DyRh3C (Pm-3m, no. 221), p-type transport
functional: DFT-HSE06
Seebeck coefficient (1e+18 cm⁻³ doping, 900 K): -6 uV/K
Seebeck coefficient (1e+19 cm⁻³ doping, 900 K): -6 uV/K
Seebeck coefficient (1e+20 cm⁻³ doping, 900 K): -3 uV/K
Seebeck coefficient (1e+21 cm⁻³ doping, 900 K): 44 uV/K

monoclinic Sr$_{2}$ZnTeO$_{6}$ (C2/m), hole transport
functional: HSE06 + spin-orbit coupling
Seebeck coefficient (1e+18 cm⁻³ doping, 900 K): 839 uV/K
Seebeck coefficient (1e+19 cm⁻³ doping, 900 K): 641 uV/K
Seebeck coefficient (1e+20 cm⁻³ doping, 900 K): 442 uV/K
Seebeck coefficient (1e+21 cm⁻³ doping, 900 K): 247 uV/K

IrSbS4 (C2/m), electrons
functional: HSE06 + spin-orbit coupling
Seebeck coefficient (1e+18 cm⁻³ doping, 900 K): -764 uV/K
Seebeck coefficient (1e+19 cm⁻³ doping, 900 K): -566 uV/K
Seebeck coefficient (1e+20 cm⁻³ doping, 900 K): -370 uV/K
Seebeck coefficient (1e+21 cm⁻³ doping, 900 K): -188 uV/K

hexagonal Hg$_{3}$AsS$_{4}$Cl (P6$_{3}$mc), conduction electrons
functional: HSE06 + spin-orbit coupling
Seebeck coefficient (1e+18 cm⁻³ doping, 900 K): -558 uV/K
Seebeck coefficient (1e+19 cm⁻³ doping, 900 K): -360 uV/K
Seebeck coefficient (1e+20 cm⁻³ doping, 900 K): -171 uV/K

hexagonal LaTiGe$_{3}$ (P6$_{3}$/mmc), conduction electrons
functional: r2SCAN + spin-orbit coupling
remark: The undoped crystal's own electrons and holes change the coefficient by 10 μV/K or more up to 10²¹ per cm³ at 300 K, up to 10²¹ at 600 K and up to 10²¹ at 900 K, and the second set's often at heavier doping and lower temperature too. Those values hang on the overlap, and on giving electrons and holes the same relaxation time. HSE06 gives these bands no gap
Seebeck coefficient (1e+18 cm⁻³ doping, 900 K): -14 uV/K
Seebeck coefficient (1e+19 cm⁻³ doping, 900 K): -14 uV/K
Seebeck coefficient (1e+20 cm⁻³ doping, 900 K): -14 uV/K
Seebeck coefficient (1e+21 cm⁻³ doping, 900 K): -18 uV/K

orthorhombic Ag$_{2}$GeO$_{3}$ (Cmc2$_{1}$), conduction electrons
functional: r2SCAN + spin-orbit coupling
remark: The undoped crystal's own electrons and holes change the coefficient by 10 μV/K or more up to 10¹⁸ per cm³ at 300 K, up to 10¹⁹ at 600 K and up to 10¹⁹ at 900 K, and the second set's often at heavier doping and lower temperature too. Those values hang on the gap, and on giving electrons and holes the same relaxation time. r2SCAN usually makes a gap too narrow. HSE06 gives these bands a gap of 1.18 eV
Seebeck coefficient (1e+18 cm⁻³ doping, 900 K): -149 uV/K
Seebeck coefficient (1e+19 cm⁻³ doping, 900 K): -155 uV/K
Seebeck coefficient (1e+20 cm⁻³ doping, 900 K): -131 uV/K

trigonal Tl$_{2}$SnF$_{6}$ (P-3m1), conduction electrons
functional: HSE06 + spin-orbit coupling
Seebeck coefficient (1e+18 cm⁻³ doping, 900 K): -632 uV/K
Seebeck coefficient (1e+19 cm⁻³ doping, 900 K): -435 uV/K
Seebeck coefficient (1e+20 cm⁻³ doping, 900 K): -243 uV/K
Seebeck coefficient (1e+21 cm⁻³ doping, 900 K): -95 uV/K

tetragonal Ga$_{2}$GeS (I-42d), conduction electrons
functional: HSE06 + spin-orbit coupling
Seebeck coefficient (1e+18 cm⁻³ doping, 900 K): -418 uV/K
Seebeck coefficient (1e+19 cm⁻³ doping, 900 K): -254 uV/K
Seebeck coefficient (1e+20 cm⁻³ doping, 900 K): -183 uV/K